Calculated properties

Compound, Symmetry, Method, Remark, Result
TiRu3B, "Pm-3m, no. 221", GGA-PBEsol, -, cell volume 64.56 Å³; number of formula units Z 1
MgZnNa4Si2Se8, "Amm2, no. 38", r²SCAN, -, cell volume V 852.4 Å³; number of atoms in the cell 32
AgScSe2, "R-3m, no. 166", r²SCAN+SOC, -, conventional cell volume (hexagonal axes) 316.5 Å³; number of atoms in the cell 12
SeS (selenium monosulfide), "P2, no. 3", PET-OMat-S+D3(BJ) (machine-learned potential), -, volume of the conventional unit cell (6 atoms) 146.4 Å³; volume per atom 24.40 Å³
SiTaC2, "R-3m, no. 166", PET-MAD-S 1.6 (machine-learned potential), -, volume of the conventional unit cell (hexagonal axes) 118.1 Å³; number of formula units Z 3
Co4Ni2Pt3Cu, "Cm, no. 8", GGA-PBEsol, -, volume of the conventional unit cell 241.5 Å³; number of formula units Z 2
CaBeGe, P4/nmm, r²SCAN, -, unit cell volume 111.7 Å³; number of atoms in the cell 6; volume per atom 18.62 Å³
PdNiSi2, "Pmc21, no. 26", MACE-MPA-0 (machine-learned potential), -, unit cell volume 107.1 Å³; number of formula units Z 2
RbVTeO6, C2, r²SCAN, -, volume of the unit cell 1005 Å³; number of formula units Z 8
Ca2Os3B5, "C2, no. 5", GGA-PBE, -, conventional cell volume (20 atoms) 283.0 Å³; volume per atom 14.15 Å³
Mg3Zn3Se5Te, "P3m1, no. 156", vdW-DF3-opt1, -, cell volume V (Z = 1) 303.1 Å³
Cs2SrMgBr6, Fm-3m, MS0, -, cell volume V 1465 Å³; number of formula units Z 4
CaCu, "Cmcm, no. 63", HSE06, -, unit cell volume 198.0 Å³; number of atoms in the cell 8
brownmillerite barium indium oxide, -, r²SCAN, -, conventional cell volume 613.3 Å³; number of atoms in the cell 36; volume per atom 17.03 Å³
SrZn3O4, "Cmc21, no. 36", r²SCAN+rVV10, -, conventional cell volume (Z = 4) 419.8 Å³; volume per atom 13.12 Å³
Eu3In2O5F2, "I4/mmm, no. 139", GGA-PBEsol, -, cell volume V (Z = 2) 368.4 Å³
LaGe (lanthanum monogermanide), "Cmcm, no. 63", HISS, -, conventional cell volume 214.9 Å³; number of atoms in the cell 8
NbOI2 (niobium oxydiiodide), "C2/m, no. 12", r²SCAN+D3(BJ), -, conventional cell volume 433.6 Å³; number of formula units Z 4
Mg3Pd4In2, "R-3m, no. 166", r²SCAN+rVV10, -, cell volume V (hexagonal axes) 478.4 Å³; number of atoms in the cell 27; volume per atom 17.72 Å³
beta-disilver selenide, -, PET-OMAD-S (machine-learned potential), -, volume of the unit cell (12 atoms) 227.4 Å³; volume per atom 18.95 Å³
ZnGa2Po2Te2, "C2, no. 5", GGA-PBEsol, -, volume of the conventional unit cell (Z = 2) 432.2 Å³; volume per atom 30.87 Å³
KNa2TlBrCl3, "Pm, no. 6", r²SCAN, -, cell volume V (8 atoms) 223.9 Å³
MgMn2Cl6, Pnnm, r²SCAN+U, -, cell volume V (Z = 2) 402.8 Å³; volume per atom 22.38 Å³
ZrTa4, "Fmmm, no. 69", SevenNet-0 (machine-learned potential), doubtful: it relaxed to a cell whose proportions differ from the given one's by over 8%, unit cell volume 381.8 Å³; number of atoms in the cell 20